| Crystal | Space group | Functional | Result |
|---|---|---|---|
| PtPu<sub>2</sub> | Pnma, orthorhombic | r2SCAN | unit-cell volume 305.8 Å³; number of formula units Z 4 |
| LiInAuSn | F-43m | PBEsol | conventional cell volume (16 atoms) 319.5 Å³ |